DFT results

AgCuS (space group Cmcm) (+2.25% biaxial strain in the (100) plane, other dimensions held) was studied in PET-MAD-S 1.6 (machine-learned potential), where its E(ε) − E(0) equals 5.144 meV/atom and its average in-plane stress (tensile positive) equals 1.849 GPa.
Within PET-MAD-S 1.6 (machine-learned potential), hcp Zn (space group P63/mmc) (+1.5% biaxial strain in the (11-20) plane) (remark: doubtful: it relaxed to a cell whose proportions differ from the given one's by over 8%) is found to have an E(ε) − E(0) of 3.004 meV/atom and an average in-plane stress (tensile positive) of 2.080 GPa.
hexagonal GaN (-1% strain applied along the [0001] axis) was studied in DFT (PBE), where its E(ε) − E(0) equals 1.397 meV/atom and its uniaxial stress σ (positive in tension) equals -3.160 GPa.
CuPt-ordered In2PAs (space group R3m, rhombohedral) (under biaxial strain of +2% in the (0001) plane) was studied in DFT (PBEsol), where its E(ε) − E(0) equals 7.404 meV/atom and its average in-plane stress (tensile positive) equals 2.362 GPa.
zinc-blende ZnS (space group F-43m, cubic) (under biaxial strain of -1.5% in the (001) plane) was studied in PET-OMat-S (machine-learned potential), where its E(ε) − E(0) equals 2.673 meV/atom and its average in-plane stress (tensile positive) equals -1.422 GPa.
Within PET-OMat-S (machine-learned potential), B1 HfC (under biaxial strain of +0.5% in the (110) plane) is found to have an E(ε) − E(0) of 0.937 meV/atom and an average in-plane stress (tensile positive) of 2.420 GPa.
Within PET-OMat-S (machine-learned potential), ZnGeN2 (space group R-3m) (+2.4% biaxial strain in the (0001) plane, other dimensions held) is found to have an E(ε) − E(0) of 17.07 meV/atom and an average in-plane stress (tensile positive) of 10.93 GPa.
Within DFT (PBE), Mg3CdZn4O8 (space group Pm, monoclinic) (+2.4% (001) biaxial strain, out-of-plane dimension fixed) is found to have an E(ε) − E(0) of 11.01 meV/atom and an average in-plane stress (tensile positive) of 5.742 GPa.
14H-SiC (under biaxial strain of +0.75% in the (10-10) plane) was studied in PET-OMat-S (machine-learned potential), where its E(ε) − E(0) equals 1.876 meV/atom and its average in-plane stress (tensile positive) equals 3.816 GPa.
Within r2SCAN meta-GGA, O3-NaScO2 (+2% (0001) biaxial strain, out-of-plane dimension fixed) is found to have an E(ε) − E(0) of 9.683 meV/atom and an average in-plane stress (tensile positive) of 6.616 GPa.
half-Heusler LiAuSb (-1.5% strain applied along the [110] axis) was studied in PET-MAD-S 1.6 (machine-learned potential), where its E(ε) − E(0) equals -0.193 meV/atom and its uniaxial stress σ (positive in tension) equals 0.115 GPa.
Within EAM (force field), Ti (space group P6/mmm) (+1% uniaxial strain along [1-100]) is found to have an E(ε) − E(0) of 0.659 meV/atom and a uniaxial stress σ (positive in tension) of 1.152 GPa.
Within GFN1-xTB (tight binding), body-centered cubic Nb (under biaxial strain of -0.75% in the (001) plane) is found to have an E(ε) − E(0) of 0.592 meV/atom and an average in-plane stress (tensile positive) of -0.974 GPa.
rock-salt BaSe (space group Fm-3m) (-1% biaxial strain in the (001) plane) was studied in r2SCAN+D4, where its E(ε) − E(0) equals 2.531 meV/atom and its average in-plane stress (tensile positive) equals -1.084 GPa.
Within PBE+D3, CuAu-ordered Ga2PAs (space group P-4m2) (+2.25% biaxial strain in the (001) plane, other dimensions held) is found to have an E(ε) − E(0) of 11.03 meV/atom and an average in-plane stress (tensile positive) of 3.427 GPa.
A free-standing 2D crystal of Hf2S3Se (uniaxial strain of +3% in the sheet plane, transverse to the shortest primitive vector) was studied in DFT (PBE), where its E(ε) − E(0) equals 7.692 meV/atom and its uniaxial membrane stress (negative in compression) equals 2.133 N/m.
Within PET-OMat-S (machine-learned potential), ZrO2 (space group P4_2/nmc, tetragonal) (under biaxial strain of +1% in the (001) plane) is found to have an E(ε) − E(0) of 3.743 meV/atom and an average in-plane stress (tensile positive) of 5.096 GPa.
Within optB88-vdW, rock-salt NaCl (space group Fm-3m) (-1.5% biaxial strain in the (001) plane) is found to have an E(ε) − E(0) of 2.960 meV/atom and an average in-plane stress (tensile positive) of -1.163 GPa.
Within MACE-MPA-0 (machine-learned potential), Li2PdO2 (space group Immm, orthorhombic) (-2.25% [010] uniaxial strain, lateral dimensions fixed) is found to have an E(ε) − E(0) of 2.483 meV/atom and a uniaxial stress σ (positive in tension) of -3.345 GPa.
Li3Au (space group Fm-3m, cubic) (+3% [001] uniaxial strain, lateral dimensions fixed) was studied in PET-OMAD-S (machine-learned potential), where its E(ε) − E(0) equals 1.583 meV/atom and its uniaxial stress σ (positive in tension) equals 1.090 GPa.
GeSSe (space group P3m1, trigonal) (-0.5% strain applied along the [0001] axis) was studied in DFT-LDA, where its E(ε) − E(0) equals 0.052 meV/atom and its uniaxial stress σ (positive in tension) equals -0.175 GPa.
Within MACE-MPA-0 (machine-learned potential), HfSiC2 (space group R3m, rhombohedral) (under biaxial strain of -1.2% in the (0001) plane) is found to have an E(ε) − E(0) of 3.055 meV/atom and an average in-plane stress (tensile positive) of -3.102 GPa.
hcp Ag (space group P63/mmc) (+3% uniaxial strain along [1-100], other dimensions held) was studied in EAM (force field), where its E(ε) − E(0) equals 6.827 meV/atom and its uniaxial stress σ (positive in tension) equals 4.082 GPa.
Within MACE-MPA-0 (machine-learned potential), zinc-blende CdS (space group F-43m) (+0.75% biaxial strain in the (110) plane) is found to have an E(ε) − E(0) of 0.722 meV/atom and an average in-plane stress (tensile positive) of 0.588 GPa.